DFT results

* La-Zn compound LaZn2 [Imma]: DFT-r2SCAN energy above hull 0.0 meV/atom, cohesive energy 2.69 eV/atom, states at Fermi level 0.87 per eV per atom, unenhanced Sommerfeld coefficient 6.15 mJ/(mol K²), density 6.75 g/cm³
* Zn-Ga-Sn compound ZnGaSn2 [R3m]: DFT-r2SCAN energy above hull 150 meV/atom, cohesive energy 2.56 eV/atom, states at Fermi level 0.30 per eV per atom, unenhanced Sommerfeld coefficient 2.80 mJ/(mol K²), density 6.59 g/cm³, formation energy with spin-orbit coupling 0.152 eV/atom
* LaY2As3 [Immm]: r2SCAN+rVV10 energy above hull 24 meV/atom, cohesive energy 5.49 eV/atom, states at Fermi level 0.07 per eV per atom, unenhanced Sommerfeld coefficient 0.96 mJ/(mol K²), density 5.74 g/cm³
* Sc2Pt3Sn [P-3m1]: DFT-r2SCAN energy above hull 91 meV/atom, cohesive energy 5.80 eV/atom, states at Fermi level 0.47 per eV per atom, unenhanced Sommerfeld coefficient 6.60 mJ/(mol K²), density 12.34 g/cm³, formation energy with spin-orbit coupling -1.032 eV/atom
* Cu2AuAlSe4 (copper gold aluminum selenide) [I-42m]: DFT-r2SCAN energy above hull 79 meV/atom, cohesive energy 3.50 eV/atom, states at Fermi level 0.76 per eV per atom, unenhanced Sommerfeld coefficient 14.40 mJ/(mol K²), density 6.24 g/cm³, formation energy with spin-orbit coupling -0.382 eV/atom
* SnSbAs [Imm2]: r2SCAN+rVV10 energy above hull 44 meV/atom, cohesive energy 3.13 eV/atom, states at Fermi level 0.29 per eV per atom, unenhanced Sommerfeld coefficient 2.04 mJ/(mol K²), density 6.63 g/cm³, formation energy with spin-orbit coupling -0.016 eV/atom
* MnPdAs2 (manganese palladium arsenide) [Pmn2_1]: DFT-r2SCAN energy above hull 54 meV/atom, cohesive energy 3.63 eV/atom, states at Fermi level 0.44 per eV per atom, unenhanced Sommerfeld coefficient 4.20 mJ/(mol K²), density 7.46 g/cm³
* MnGeSe3 [P21/m]: r2SCAN+rVV10 energy above hull 63 meV/atom, cohesive energy 3.62 eV/atom, states at Fermi level 0.41 per eV per atom, unenhanced Sommerfeld coefficient 4.80 mJ/(mol K²), density 5.56 g/cm³
* Pt8In2Bi [P4/mmm]: DFT-r2SCAN energy above hull 31 meV/atom, cohesive energy 5.11 eV/atom, states at Fermi level 0.46 per eV per atom, unenhanced Sommerfeld coefficient 12.0 mJ/(mol K²), density 17.3 g/cm³, formation energy with spin-orbit coupling -0.277 eV/atom
* YbSnF6 (ytterbium tin fluoride) [R-3]: DFT-r2SCAN energy above hull 113 meV/atom, cohesive energy 4.58 eV/atom, states at Fermi level 0.47 per eV per atom, unenhanced Sommerfeld coefficient 8.80 mJ/(mol K²), density 4.61 g/cm³, formation energy with spin-orbit coupling -3.260 eV/atom
* Ba-Mg-Ag compound BaMg3Ag2 [P6/mmm]: DFT-r2SCAN energy above hull 6 meV/atom, cohesive energy 2.35 eV/atom, states at Fermi level 0.52 per eV per atom, unenhanced Sommerfeld coefficient 7.38 mJ/(mol K²), density 4.62 g/cm³
* CuCoTe4 (copper cobalt telluride) [C2/m]: DFT-r2SCAN energy above hull 41 meV/atom, cohesive energy 3.02 eV/atom, states at Fermi level 0.38 per eV per atom, unenhanced Sommerfeld coefficient 5.40 mJ/(mol K²), density 7.41 g/cm³, formation energy with spin-orbit coupling -0.069 eV/atom
* Ca-Au-Cd compound CaAuCd [Pnma]: DFT-r2SCAN energy above hull 0.0 meV/atom, cohesive energy 2.87 eV/atom, states at Fermi level 0.42 per eV per atom, unenhanced Sommerfeld coefficient 2.94 mJ/(mol K²), density 8.22 g/cm³, formation energy with spin-orbit coupling -0.681 eV/atom
* Mg-Rh-Al compound Mg2RhAl6 [P-3m1]: DFT-r2SCAN energy above hull 80 meV/atom, cohesive energy 3.62 eV/atom, states at Fermi level 0.32 per eV per atom, unenhanced Sommerfeld coefficient 6.75 mJ/(mol K²), density 3.31 g/cm³
* Ni3Bi4 [C2/m]: DFT-r2SCAN energy above hull 16 meV/atom, cohesive energy 3.28 eV/atom, states at Fermi level 0.56 per eV per atom, unenhanced Sommerfeld coefficient 9.17 mJ/(mol K²), density 11.13 g/cm³, formation energy with spin-orbit coupling 0.075 eV/atom
* Fe-Rh-Pt compound Fe2RhPt5 [Pbam]: DFT-r2SCAN energy above hull 1 meV/atom, cohesive energy 5.68 eV/atom, states at Fermi level 0.63 per eV per atom, unenhanced Sommerfeld coefficient 11.92 mJ/(mol K²), density 17.03 g/cm³, formation energy with spin-orbit coupling -0.268 eV/atom